Calculated properties

CaRe2O8 (space group P213), temperature: 300 | Boltzmann equation in r2SCAN | mean width of the phonons, as a share of their frequency, in r2SCAN at 300 K 59.2 %